{"compound": "Cs2Ni2Ge2O7", "space_group": "P-31m", "method": "PBE+U", "unit cell volume [Å³]": 180.2, "number of atoms in the cell": 13, "volume per atom [Å³]": 13.86}